[r2SCAN with spin–orbit coupling] MnIn4SnS8 [R3m]: magnetization due to electron spin = 0.18 T
[r2SCAN+rVV10] Tl2HfCl2F4 [C2/m]: Cl 3p orbital occupancy per atom = 5.4, centroid of the occupied Cl 3p PDOS (E_VBM = 0) = -1.82 eV, F 2p orbital occupancy per atom = 5.6, centroid of the occupied F 2p PDOS (E_VBM = 0) = -3.30 eV
[HSE06] B2O3 [C2/m]: theoretical minimum vertical gap between the valence and conduction bands = 7.43 eV, bandgap calculated with spin–orbit coupling (SOC) = 6.55 eV; vs observed: B2O3 (phase not stated): band gap = 9.0 eV
[r2SCAN] Ca2Mg2P3 [C2/m], (111) surface: E_surf = 0.74 J m-2